Computed values

Q: What does r²SCAN + spin-orbit coupling give for free carriers (electrons) in IrPTe (P213) (remark: The undoped crystal's own electrons and holes change the coefficient by 10 μV/K or more up to 10¹⁸ per cm³ at 900 K, and the second set's often at heavier doping and lower temperature too. Those values hang on the gap, and on giving electrons and holes the same relaxation time. r2SCAN usually makes a gap too narrow. HSE06 gives these bands a gap of 1.45 eV)?
A: The maximum PF/τ at 600 K with a Seebeck coefficient of at least 100 μV/K in magnitude is 8.6 ×10¹⁰ W/(m K² s).

Task: estimate the r²SCAN+rVV10 with HSE06 band edges result for the monoclinic Ta2O5(100)/monoclinic ZrSe3(001) interface.
Answer: band offset VBM(Ta2O5) − VBM(ZrSe3) -2.61 eV and band offset CBM(Ta2O5) − CBM(ZrSe3) 1.13 eV

Q: What does r2SCAN give for CrAu4Zn3 (R-3m)?
A: The resistivity × MFP, worst axis is 20.4 ×10⁻¹⁶ Ω m².

Q: What does PBEsol give for W3CrO12 (Cm) (at 5 GPa)?
A: The calculated lowest direct bandgap is 1.177 eV.

Q: What does r2SCAN give for SrBiRhO6 (P-31c)?
A: The Neel temperature is 166 K, the T_ord (mean field) is 351 K, the Curie–Weiss θ is 351 K and the bandwidth of the spin-wave dispersion is 143 meV.

Task: estimate the LDA result for Mn4Pd3Cu (P4/mmm) (remark: not the ground state; doubtful).
Answer: D(E) averaged from about 0.2 eV below to about 0.2 eV above EF 0.630 states/eV per atom and electron spin polarization in an energy window around EF -54.65 %

Q: What does r2SCAN give for Cu(SeO2)2(AsF6)2 (C2)?
A: The VB1–VB2 splitting in the spin channel of the VBM is 0.24 eV and the separation of the valence-band edges of the two spin channels is 0.28 eV.

Q: What does r²SCAN+rVV10 give for C5H7N3O2 (P-1)?
A: The energy above hull (E_hull) is 281 meV atom⁻¹, the E_coh per atom is 4.64 eV per atom and the calculated density is 1.59 g/cm3.